Task: estimate the r²SCAN result for LiTlO2 (R-3m).
Answer: unit cell volume (hexagonal axes) 142.8 Å³, number of formula units Z 3 and volume per atom 11.90 Å³

Task: estimate the PET-OMat-S (machine-learned potential) result for BeSnSe₂ (R3̄m).
Answer: unit-cell volume (hexagonal axes) 248.8 Å³ and number of atoms in the cell 12

Q: What does PBE+U give for Cu₅Gd₄P₇ (I4̄2m)?
A: The unit-cell volume is 555.2 Å³ and the number of atoms in the cell is 32.

Task: estimate the GGA-PBEsol result for Y₂Cu₂GeSn (P6̄m2).
Answer: volume of the conventional unit cell (6 atoms) 119.1 Å³ and volume per atom 19.85 Å³

Task: estimate the r²SCAN result for TiHfCa₂O₆ (R3).
Answer: volume of the unit cell (hexagonal axes) 383.4 Å³ and number of atoms in the cell 30

Q: What does r²SCAN give for Al₂Ga₃Sb₅ (Imm2)?
A: The unit cell volume is 582.8 Å³, the number of formula units Z is 2 and the volume per atom is 29.14 Å³.

Q: What does r²SCAN+rVV10 give for Sn₂Li₅ (R3̄m)?
A: The unit cell volume (hexagonal axes, 21 atoms) is 374.9 Å³.

Task: estimate the r²SCAN result for Ga₂Ru₂Mg (P4/mbm).
Answer: unit cell volume (10 atoms) 150.1 Å³ and volume per atom 15.01 Å³

Q: What does r²SCAN give for Pt₄Pd₂Mg₂B (I4/mmm)?
A: The cell volume is 263.0 Å³ and the number of formula units Z is 2.

Task: estimate the MACE-MPA-0+D3(BJ) (machine-learned potential) result for Mg₂GeSiAs₄ (I4̄).
Answer: volume of the unit cell 381.7 Å³ and number of formula units Z 2

Q: What does r²SCAN+U give for Ni₃Mg₂O₈ (P6₃mc)?
A: The cell volume V (Z = 2) is 252.7 Å³.

Task: estimate the PET-OMat-S (machine-learned potential) result for Hg7Se2Te5 (R3m).
Answer: unit cell volume (hexagonal axes) 1478 Å³ and number of atoms in the cell 42

Task: estimate the DFT-LDA result for MgZn5Te2Se4 (Cm).
Answer: cell volume 582.7 Å³ and number of formula units Z 2

Task: estimate the PBE+D3(BJ) result for HfZrS4 (P-3m1).
Answer: conventional cell volume 259.8 Å³ and number of atoms in the cell 12

Q: What does r²SCAN+rVV10 give for CrRb₂Se₂ (Immm)?
A: The cell volume (10 atoms) is 300.2 Å³.

Q: What does LAK give for wurtzite SiGe?
A: The unit cell volume (4 atoms) is 87.92 Å³.